{"formula": "Ir₆MoSi₆", "sg": "No. 191", "xc": "GGA-PBE", "unit cell volume (13 atoms) [Å³]": 191.8, "volume per atom [Å³]": 14.75}
{"formula": "AsSe2", "sg": "C2", "xc": "rev-vdW-DF2", "remark": "doubtful: it relaxed to a cell whose proportions differ from the given one's by over 8%", "conventional cell volume (24 atoms) [Å³]": 599.3, "volume per atom [Å³]": 24.97}
{"formula": "Hf₃Zr₂VN₆", "sg": "No. 156", "xc": "r2SCAN+D3(BJ)", "unit cell volume (12 atoms) [Å³]": 134.1}
{"formula": "Rb₁₂Zn₁₇GeS₂₄", "sg": "No. 5", "xc": "r²SCAN", "cell volume [Å³]": 2635, "number of formula units Z": 2}
{"formula": "RbAuS", "sg": "C2/c", "xc": "r2SCAN+rVV10", "unit-cell volume (Z = 8) [Å³]": 807.6, "volume per atom [Å³]": 33.65}
{"formula": "Sr₃Mg₃Ga₂", "sg": "No. 62", "xc": "r²SCAN", "volume of the unit cell (32 atoms) [Å³]": 969.3, "volume per atom [Å³]": 30.29}
{"formula": "PaIr₃B₂", "sg": "No. 191", "xc": "r²SCAN", "unit cell volume [Å³]": 81.36, "number of atoms in the cell": 6, "volume per atom [Å³]": 13.56}
{"formula": "Ta₄TiFe", "sg": "No. 12", "xc": "r²SCAN", "unit cell volume (12 atoms) [Å³]": 199.4, "volume per atom [Å³]": 16.61}
{"formula": "Au₄In₇Pd", "sg": "No. 215", "xc": "rSCAN", "cell volume V [Å³]": 275.4, "number of formula units Z": 1}
{"formula": "Ag₂HgSnS₂Se₂", "sg": "No. 42", "xc": "PET-OMAD-S (machine-learned potential)", "unit-cell volume (Z = 4) [Å³]": 818.0}
{"formula": "Ti₄InC₂As", "sg": "No. 187", "xc": "GGA-PBEsol", "cell volume [Å³]": 110.5, "number of atoms in the cell": 8, "volume per atom [Å³]": 13.81}
{"formula": "YFe11Ge", "sg": "P4/nmm", "xc": "r²SCAN", "cell volume V (Z = 2) [Å³]": 351.5}
{"formula": "Ag₂YTe₂F", "sg": "No. 65", "xc": "BLYP", "cell volume V [Å³]": 337.3, "number of formula units Z": 2, "volume per atom [Å³]": 28.11}
{"formula": "orthorhombic perovskite sodium manganese trifluoride", "xc": "r2SCAN+U+rVV10", "volume of the unit cell (Z = 4) [Å³]": 248.6}
{"formula": "Ta2NbMo3", "sg": "R-3m", "xc": "LAK", "unit cell volume (hexagonal axes, Z = 3) [Å³]": 324.8}
{"formula": "Ni3B", "sg": "I-4", "xc": "r2SCAN+rVV10", "unit cell volume [Å³]": 287.2, "number of atoms in the cell": 32}
{"formula": "Mg2Fe7O12", "sg": "C2/c", "xc": "r2SCAN+U", "volume of the unit cell [Å³]": 888.7, "number of atoms in the cell": 84}
{"formula": "Ba₂BiScO₆", "sg": "No. 225", "xc": "r2SCAN+rVV10", "cell volume [Å³]": 583.2, "number of formula units Z": 4}
{"formula": "B2 TiRh", "xc": "DFT-LDA", "unit cell volume [Å³]": 28.33, "number of formula units Z": 1}
{"formula": "Mo3TiSe8", "sg": "Pmm2", "xc": "GFN1-xTB (tight binding)", "volume of the conventional unit cell [Å³]": 240.9, "number of formula units Z": 1}
{"formula": "CaZnSn₂", "sg": "No. 156", "xc": "r²SCAN", "unit cell volume (72 atoms) [Å³]": 1916}
{"formula": "cubic strontium stannate", "xc": "revPBE", "unit-cell volume [Å³]": 70.38, "number of formula units Z": 1}
{"formula": "Cu3As2O8", "sg": "P-1", "xc": "HSE", "remark": "not the ground state", "unit cell volume [Å³]": 159.5, "number of atoms in the cell": 13, "volume per atom [Å³]": 12.27}
{"formula": "Ag₂HgSnS₄", "sg": "No. 121", "xc": "HSE", "cell volume (16 atoms) [Å³]": 398.6}